We ran DFT-r2SCAN on CuMo2O7 in P-1 and found that its density ρ is 5.10 g/cm³, its E_hull (compound itself excluded from the hull) is 53 meV/atom and its E_coh per atom is 5.27 eV/atom. When SnAsI in P3m1, no. 156 is calculated with DFT-HSE06, the computed E_gap is 1.3 eV.